First-principles data

Crystal & Space group & Case & Functional & Remark & Result \\
\hline
Pt$_7$Co & Fm$\bar{3}$m & - & optB86b-vdW & - & E$_{form}$ 0.0 eV/atom \\
Hf$_{0.8}$P$_{0.2}$O$_{2.1}$/GaN stack & - & - & r2SCAN meta-GGA & a learned potential made the glass & insulator mass density ρ 6.860 g cm⁻³; high-frequency dielectric constant of the insulator 3.369 \\
wolframite-type nickel(II) molybdate & - & (111) surface plane, outermost layer O, subsurface O and O & r2SCAN+U & - & E$_{surf}$ 0.8 J/m2 \\
La$_3$MnN$_5$ & I4/mcm & - & r2SCAN meta-GGA & - & intraband plasma frequency 1.50 eV; rms Fermi velocity ⟨v_F²⟩^(1/2) 1.82 ×10⁵ m/s; λ × ρ$_0$ 45.2 ×10⁻¹⁶ Ω m²; lowest free-carrier plasma energy 1.39 eV; maximum plasma frequency 1.56 eV; ρ × λ (best axis) 44.4 ×10⁻¹⁶ Ω m² \\
Cu$_2$NiTeO$_6$ & I2$_1$2$_1$2$_1$ & - & r2SCAN+U & without scattering by spins & r2SCAN+U phonon thermal conductivity in the a direction at room temperature from Boltzmann transport theory 1.32 W/(m·K); b-axis lattice thermal conductivity κ$_l$ at room temperature from Boltzmann transport theory at the r²SCAN+U level 1.33 W/(m·K); lattice thermal conductivity along the c axis at room temperature (BTE, r2SCAN+U) 1.38 W/(m·K); largest eigenvalue of κ$_{lat}$ (r2SCAN+U, phonon BTE, T = 300 K) 1.38 W/(m·K); average κ$_L$ at room temperature without isotope scattering (r2SCAN+U, phonon BTE) 1.34 W/(m·K) \\
Mg$_2$CdZn$_2$Se$_5$ & Imm2 & - & r2SCAN+rVV10 & - & maximum phonon frequency 327 1/cm; highest zone-center longitudinal optical phonon frequency 327 1/cm; ⟨ω$_{ph}$⟩ 164 1/cm; Debye temperature from the mean phonon frequency 314 K; largest gap in the phonon spectrum 40 1/cm; zero-point energy (ZPE) 30.5 meV per atom \\
Mg$_2$ScTaN$_4$ & P2/m & - & r2SCAN meta-GGA & has imaginary modes; without LO-TO splitting & top zone-centre optical mode 708 1/cm \\
FeN$_2$Se$_2$ & C2/m & - & r2SCAN+rVV10 & - & real part of the dielectric function at 633 nm 2.4; imaginary part of the relative permittivity at 633 nm 7.9 \\
KAu$_3$Sn$_3$ & Pmmn & - & r2SCAN meta-GGA & - & intraband plasma frequency 4.21 eV; rms Fermi velocity ⟨v_F²⟩^(1/2) 7.07 ×10⁵ m/s; λ × ρ$_0$ 21.0 ×10⁻¹⁶ Ω m²; lowest free-carrier plasma energy 3.70 eV; maximum plasma frequency 4.71 eV; ρ × λ (best axis) 18.0 ×10⁻¹⁶ Ω m² \\
β-Ga$_{0.75}$Al$_{1.25}$O$_3$–β-Al$_{0.25}$In$_{0.25}$Ga$_{1.5}$O$_3$ heterointerface, pseudomorphic on β-Ga$_2$O$_3$(010) & - & - & a dielectric-dependent hybrid+SOC & this method failed a lab check: barrier for holes & barrier height for holes going from β-Ga0.75Al1.25O3 to β-Al0.25In0.25Ga1.5O3 -0.054 eV \\
BaCaIr2N2 & P-4m2 & - & rev-vdW-DF2 & doubtful: it includes the strain energy of another functional's geometry & E$_{form}$ -0.7 eV/atom \\
tetragonal Sr$_2$Nb$_5$O$_9$(001) on top of orthorhombic KNbO$_3$(100) & - & - & r2SCAN+rVV10 & - & shortest interatomic distance across the interface 2.02 Å; interface dipole 0.462 eV \\
Sr$_2$CaWN$_4$ & Pmn2$_1$ & - & r2SCAN meta-GGA & - & frequency of the most intense IR-active phonon 646 1/cm; highest infrared intensity among the vibrational modes 1879 km/mol; summed IR intensity ΣI_IR 7422 km/mol; wavenumber of the highest-lying longitudinal polar phonon 891 1/cm \\
Ag$_2$SiS$_3$ & Cc & - & a thermal average over PBEsol's bands (fitted to HSE06's) & - & electron conductivity effective mass 0.25 m0 \\
Sc$_2$Ag$_2$Al & Cmmm & - & r2SCAN meta-GGA & - & real part of the dielectric function at 633 nm -6.4; imaginary part of the relative permittivity at 633 nm 15 \\
ScPdCuGa & F-43m & - & r2SCAN meta-GGA & - & shortest Pd–Ga distance 2.71 Å; shortest Sc–Cu distance 2.71 Å; shortest Sc–Pd distance 2.71 Å \\